First-principles data

compound; space group; theory; remark; result
Ca2I6Sr; P-62m; GGA-PBEsol; -; unit cell volume (Z = 1) 311.2 Å³
wurtzite boron arsenide; -; CHGNet 0.3.0 (machine-learned potential); -; "volume of the unit cell 56.26 Å³; number of atoms in the cell 4"
OPSmZn; R-3m; r2SCAN+rVV10; -; "volume of the conventional unit cell (hexagonal axes) 410.2 Å³; number of atoms in the cell 24; volume per atom 17.09 Å³"
CrRh; P4/mmm; GGA-PBEsol; -; "unit cell volume 24.86 Å³; number of atoms in the cell 2"
Pb4SnTl4; I4/mmm; r2SCAN+rVV10; -; "unit cell volume 534.6 Å³; number of formula units Z 2"
Hg4STe4Zn; Imm2; optPBE-vdW; -; "cell volume V 672.2 Å³; number of formula units Z 2"
InMg5Pd; P4/mmm; rev-vdW-DF2; -; conventional cell volume (Z = 1) 154.5 Å³
AlCo3Nb3SbSn; Cm; r²SCAN; -; volume of the conventional unit cell (Z = 2) 302.0 Å³
In2Ru8Sc5Ti; P2/m; HSE; -; unit cell volume (Z = 1) 255.0 Å³
Al6MoNb; P4/mmm; MACE-MPA-0 (machine-learned potential); -; conventional cell volume (8 atoms) 120.1 Å³
defect chalcopyrite Al2HgS4; -; r2SCAN+rVV10; -; "unit cell volume 312.3 Å³; number of atoms in the cell 14"
Hf2O9Sr3Zr; P4/mmm; SevenNet-0 (machine-learned potential); -; unit cell volume (15 atoms) 216.0 Å³
AlHfIn3V2; Fmm2; GGA-PBEsol; -; volume of the unit cell (Z = 4) 501.5 Å³
Cu2Mn; Cmcm; r²SCAN; -; "unit cell volume 150.8 Å³; number of atoms in the cell 12"
AsCaRb; P-6m2; r²SCAN; -; "unit cell volume 116.6 Å³; number of atoms in the cell 3"
GaHf4N2Tl; P-6m2; GGA-PBEsol; -; "cell volume V (Z = 1) 126.5 Å³; volume per atom 15.81 Å³"
AlCuNi; P3m1; PET-OMat-S (machine-learned potential); -; volume of the conventional unit cell (Z = 1) 37.32 Å³
HgO4Y2; Fd-3m; GGA-PBE; -; unit-cell volume (56 atoms) 907.2 Å³
alpha-GeTe; R3m; GGA-PBEsol; -; "unit-cell volume (hexagonal axes) 155.8 Å³; number of atoms in the cell 6"
monoclinic indium monoselenide; C2/m; SevenNet-0+D3(BJ) (machine-learned potential); doubtful: it relaxed to a cell whose proportions differ from the given one's by over 8%; "cell volume V 204.0 Å³; number of formula units Z 4"
CuNiYZn; R3m; r²SCAN; -; "cell volume (hexagonal axes) 202.6 Å³; number of atoms in the cell 12; volume per atom 16.89 Å³"
Au2CsRb; P4/mmm; GGA-PBE; -; "volume of the unit cell 156.9 Å³; number of atoms in the cell 4"
CdFeInO4; Imma; r2SCAN+U; -; "volume of the unit cell 360.6 Å³; number of formula units Z 4"
Ga5InP4Sb2; P3m1; PET-OMAD-S (machine-learned potential); -; "volume of the unit cell 283.1 Å³; number of formula units Z 1"
C6Ni3V2; Cmmm; GGA-PBE; -; "unit cell volume 196.5 Å³; number of formula units Z 2"
LuSbSe; I4/mmm; HSE; -; unit cell volume (Z = 4) 293.3 Å³
A15 vanadium-gallium; Pm-3n; GAM; -; "volume of the unit cell (Z = 2) 109.8 Å³; volume per atom 13.73 Å³"
Cu (copper); Fm-3m; GFN1-xTB (tight binding); -; "cell volume (4 atoms) 55.92 Å³; volume per atom 13.98 Å³"
PtS3Se3Ti2; P3m1; SCAN+rVV10; -; unit-cell volume (Z = 1) 186.6 Å³
Ag4Ba2MgSn3; P-4m2; r²SCAN; -; unit-cell volume (10 atoms) 265.8 Å³
N4Si2Zr; P31; r²SCAN; -; "cell volume V (42 atoms) 508.2 Å³; volume per atom 12.10 Å³"
β-aluminum telluride; -; r2SCAN+rVV10; -; "unit cell volume 1330 Å³; number of formula units Z 8; volume per atom 33.24 Å³"